DFT results

crystal	space group	system	functional	remark	result
BaSe2F10	C2/c	-	r2SCAN+rVV10	-	mean phonon frequency (Ba) 94 cm-1; mean phonon frequency (Se) 262 cm-1; mean phonon frequency (F) 295 cm-1
C18H10N2O2S2	Cc	-	r2SCAN with spin–orbit coupling	-	valence spin splitting 0.00 meV; conduction spin splitting 0.00 meV
palladium zinc antimonide Pd9Zn2Sb	P4/mmm	-	r2SCAN	-	interband ε2 (0.5 eV) 68; interband ε2 (0.75 eV) 56; interband ε2 (1 eV) 42; interband ε2 (1.25 eV) 35; interband ε2 (1.5 eV) 37; interband ε2 (2 eV) 23
Ba2Am(BO3)2	C2/m	-	HSE06	-	calculated band gap 0.55 eV
LaSe2Br2	P-1	-	r2SCAN+rVV10	-	mean electron effective mass 0.55 m_e
TiZn2Ga	P4/mmm	-	PET-OMat-S (machine-learned potential)	-	lowest optical phonon at the zone centre (negative if imaginary) 137.4 cm⁻¹
copper hafnium telluride Cu2HfTe3	C2/m	uniaxially strained by -2.4% along [100]	HSE06	-	calculated smallest direct gap 0.943 eV; energy relative to the unstrained cell 3.925 meV/atom; uniaxial stress, positive in tension -1.937 GPa
CrTiN	P4/nmm	-	r2SCAN	-	net magnetic moment 0.00 μB/atom
CeCO	C2/m	-	optPBE-vdW	-	volume 15.3 Å³/atom
SrYCuTe2Se	Cmcm	-	r2SCAN+rVV10	-	bulk over shear modulus 1.67; longitudinal sound speed 3.93 km/s; transverse sound speed 2.27 km/s; mean sound speed 2.52 km/s; Debye temperature 249 K; minimum lattice thermal conductivity 0.52 W/(m K)
Si0.82La0.12Al0.06O0.8N0.74 glass	-	-	r2SCAN+rVV10	a learned potential made the glass	density 3.36 g/cm³
lanthanum tin silicide La3SnSi	Cmmm	(100) facet	r2SCAN	-	work function 2.58 eV
Co5GaAs	P4/mmm	-	PBEsol	doubtful: it relaxed to a cell whose proportions differ from the given one's by over 8%	volume 11.9 Å³/atom
AgAlSeTe	Cc	-	r2SCAN	-	volume 27.6 Å³/atom
barium iridium arsenide BaIr2As2	I4/mmm	-	r2SCAN	-	density 10.37 g/cm³; energy above competing phases -33 meV/atom; cohesive energy 5.16 eV/atom; states at Fermi level 0.54 per eV per atom
monoclinic Ba2BiTaO6	-	La atom occupying a Ba lattice site (La_Ba)	HSE06	The perfect crystal gains by a distortion that a defect or a carrier set off in another calculation, so it is probably unstable at 0 K, and these numbers are for the undistorted form	transition level above valence band (+1/-1) 3.01 eV; transition level below conduction band (+1/-1) 0.52 eV
Rb2PdF2Cl2	Cmmm	Se atom occupying a Cl lattice site (Se_Cl), 1 out of 8	r2SCAN+D3(BJ)-ATM	-	net spin moment of the cell 1 μB; largest spin moment on one atom 0.439 μB
Ge(100) [Fd-3m] on top of BN(0001) [P63/mmc], coincidence cell 2	-	-	r2SCAN+rVV10	-	work of separation 0.239 J/m²; shortest distance across 3.24 Å; interface dipole 0.277 eV
LaYSeS	R3m	In atom occupying an Y lattice site (In_Y), 1 out of 7	r2SCAN+SOC	-	substitution energy 3.30 eV
lanthanum iridium germanide LaIrGe2	Cmcm	-	r2SCAN	-	interband ε2 (0.5 eV) 40; interband ε2 (0.75 eV) 28; interband ε2 (1 eV) 22; interband ε2 (1.25 eV) 19; interband ε2 (1.5 eV) 16; interband ε2 (2 eV) 14
intermetallic Pd6CuZn5	Cmmm	-	r2SCAN	-	states at the Fermi level 0.22 per eV per atom
GaH2P3O10·2H2O	P2/c	n-type conduction	HSE06 with spin–orbit coupling	-	Seebeck coefficient at 900 K (doping 1e+18 per cm³) -549 μV/K; Seebeck coefficient at 900 K (doping 1e+19 per cm³) -352 μV/K; Seebeck coefficient at 900 K (doping 1e+20 per cm³) -168 μV/K
In4S3	R-3m	-	r2SCAN	-	volume 23.8 Å³/atom
niobium phosphide Nb2P3	P-6m2	-	r2SCAN+SOC	-	volume 17.0 Å³/atom